[r2SCAN] Ba₂PdSi (space group P2₁/m, #11): conventional cell volume (Z = 4) = 507.7 Å³
[r2SCAN] Sr₆TiRu₃TaO₁₈ (space group R3, #146): conventional cell volume (hexagonal axes, 87 atoms) = 1101 Å³